Calculated properties

At the DFT-r2SCAN level, cubic BaPtSi in P213 shows a photon-energy span of the hyperbolic band of 0.00 eV, a chroma C* of 2, a perceptual lightness L* of 73, a CIELAB red–green component of -1, a CIELAB b* of -2 and a minimum ħω_p over polarizations of 2.46 eV.
At the GLLB-SC level, trigonal HgZn3Te4 in P3m1 shows a hole effective mass (harmonic mean over directions) of 0.190 m₀.